crystal	space group	functional	result
ReFeN2	P63/mmc	r2SCAN	volume of the conventional unit cell 76.96 Å³; number of formula units Z 2
zinc-blende BiGa	-	PET-MAD-S 1.6 (machine-learned potential)	volume of the conventional unit cell (Z = 4) 256.7 Å³
Y5GeTe4	I4/m	r2SCAN	volume of the conventional unit cell (20 atoms) 574.4 Å³
InLi5O4	C2/m	vdW-DF-cx	volume of the conventional unit cell (20 atoms) 217.9 Å³; volume per atom 10.90 Å³